film of R-3m Sb (0001) on Fd-3m YNi2 (111) by r2SCAN+rVV10 => work of separation 2.67 J/m², shortest distance across 2.52 Å, contact potential 0.59 eV
film of Pnma Pd3B (010) on I-42d AgAlS2 (103) by r2SCAN+rVV10 (remark: this method failed a lab check: work of separation) => work of separation 1.70 J/m²